Calculated properties

r²SCAN gives Tl2SrTa2O7 in I4/mmm a volume of the unit cell (24 atoms) of 364.3 Å³. r2SCAN+U gives Mn2O3 in R-3 a volume of the unit cell (hexagonal axes, Z = 6) of 308.1 Å³.